First-principles data

## Pt<sub>3</sub>Ti<sub>3</sub>Sc<sub>2</sub>Y in Amm2
r2SCAN results
unit cell volume (Z = 2): 346.3 Å³

## HfBiSr<sub>2</sub>O<sub>6</sub> in P2<sub>1</sub>/c
r2SCAN results
unit cell volume: 291.8 Å³
number of atoms in the cell: 20

## Ruddlesden-Popper Hf<sub>2</sub>Sr<sub>3</sub>O<sub>7</sub> in Cmc2<sub>1</sub>
HSE06 results
unit cell volume (48 atoms): 699.4 Å³

## half-Heusler LuNiSb in F-43m
r²SCAN+rVV10 results
unit cell volume: 238.1 Å³
number of atoms in the cell: 12

## AuAg<sub>3</sub>Pd<sub>2</sub>Cr<sub>2</sub> in Fmmm
PBEsol results
unit cell volume: 498.3 Å³
number of formula units Z: 4
volume per atom: 15.57 Å³

## V<sub>2</sub>OF<sub>4</sub> in C2/c
r2SCAN results
unit cell volume: 325.8 Å³
number of atoms in the cell: 28
volume per atom: 11.63 Å³

## B2 CoFe in Pm-3m
PBEsol results
unit cell volume: 21.93 Å³
number of formula units Z: 1

## La2Co2Br in P-6m2
r2SCAN results
unit cell volume (Z = 1): 124.4 Å³